Task: estimate the r²SCAN result for EuAl2Se4 [Cccm].
Answer: density 4.67 g/cm³, energy relative to competing phases -58 meV atom⁻¹ and cohesive energy per atom 4.22 eV per atom
Measurements on EuAl2Se4 (orthorhombic) find a density of 4.75 g/cm³ (X-ray density).

Q: What does PBE0 give for a defect pair of a missing O atom and Nb on the Hf site in monoclinic HfO2?
A: The binding energy Eb for (Nb_Hf-v_O) (q = -3) from Nb_Hf (q = -1) + v_O (q = -2) (energy cost of separating the pair) is 0.60 eV.

Task: estimate the r²SCAN result for Pb2FePuO8 [Cmmm].
Answer: heat of formation -1.64 eV per atom

Task: estimate the r²SCAN+rVV10 result for Cs2ScGaSe4 [Fddd].
Answer: main component Vzz of the EFG tensor at Se 23.0 ×10²¹ V/m² and quadrupole asymmetry parameter for selenium 0.10

Q: What does r²SCAN give for CuHf2F11 [C2/c]?
A: The volume per atom is 13.0 Å^3/atom.

Task: estimate the r²SCAN result for Sr2PdCu3Sb4 [P-4m2].
Answer: ε″ (interband, 0.5 eV) 77, ε″ (interband, 0.75 eV) 53, ε″ (interband, 1 eV) 21, ε″ (interband, 1.25 eV) 8.3, ε″ (interband, 1.5 eV) 5.8 and ε″ (interband, 2 eV) 5.4

Task: estimate the HSE06 result for Al2SiO5 [C2/c] (remark: with a line 90% as strong at 278 cm⁻¹).
Answer: wavenumber of the strongest Raman band above 50 cm⁻¹ at the HSE06 level 833 cm^-1

Task: estimate the CHGNet 0.3.0 (machine-learned potential) result for Pd4InGaAl4 [C2/m] (-3% uniaxial deformation along [001], cell otherwise fixed) (remark: doubtful: it relaxed to a cell whose proportions differ from the given one's by over 8%).
Answer: strain energy per atom 5.723 meV atom⁻¹ and axial stress under uniaxial loading (tensile positive) -3.591 GPa

Task: estimate the r²SCAN result for La4Ag3Ga [Pmm2].
Answer: heat of formation -0.34 eV per atom

Task: estimate the r²SCAN with HSE06 band edges result for a missing O atom in La3AlO6 [Cmc21] (8b site (0.16, 0.01, 0.27)).
Answer: luminescence band width at 300 K for capture of a hole by the defect with charge +1 0.57 eV

Task: estimate the HSE06 result for NbRhSi [F-43m] (cell parameters taken from NbRhGe).
Answer: calculated minimum direct band gap 1.572 eV

Task: estimate the r²SCAN with HSE06 band edges result for La on the Ca site in petedunnite (CaZnSi2O6) (remark: further charges may be stable).
Answer: N_unpaired (q = +1) 0.00 and N_unpaired (q = 0) 1